DFT results

crystal & space group & theory & static εr \\
\hline
monoclinic Hf1 O9 Sr3 V2 & C2 & r2SCAN+U and HSE06 & 50 \\
triclinic calcium metaborate tetrahydrate & P-1 & r2SCAN and r2SCAN+rVV10 & 6 \\